First-principles data

GaAm2SbO7 (Imma)
functional: DFT (r2SCAN)
convex hull distance ΔE_hull: 0.0 meV/atom
atomisation energy per atom: 5.24 eV atom⁻¹
crystal density: 9.40 g/cc
formation energy with SOC: -2.547 eV atom⁻¹

wurtzite ZnPo, +2% biaxial strain in the (0001) plane
functional: r²SCAN+SOC
elastic strain energy: 6.073 meV/atom
half-trace of the in-plane stress tensor (compression negative): 1.466 GPa

GaNiP (F4̄3m, cubic)
functional: DFT (r2SCAN)
crystal density: 6.348 g/cc
mean nearest-neighbour distance: 2.384 Å
lattice parameter a: 5.504 Å
mean Ga-site bond distance (CN = 4): 2.384 Å

PtCu (P4/mmm, tetragonal)
functional: r²SCAN+SOC
density of states N(E) averaged over approximately EF ± 0.2 eV: 0.908 states/eV per atom

(NH4)2CuCl4·2H2O (P42/mnm)
functional: r²SCAN+rVV10
formation energy per atom: -0.8 eV atom⁻¹

AlFeMn₂ (Imm2, orthorhombic)
functional: DFT (r2SCAN)
slope of ln(magnetic moment) vs. ln(volume): 1.10

L12 ZrIr3 (Pm-3m), at 2 GPa
functional: hybrid DFT (HSE06)
bulk elastic modulus: 311 GPa

ordered BeGe₀.₅Si₀.₅N₂ (I4̄, tetragonal), Bi on the Si site (Bi_Si)
functional: r²SCAN, against HSE06's band edges
donor transition level below the conduction band minimum: 1.72 eV
acceptor ionisation energy (EA − EV): 3.98 eV
trap depth of the deepest defect level, relative to the nearest band edge: 1.72 eV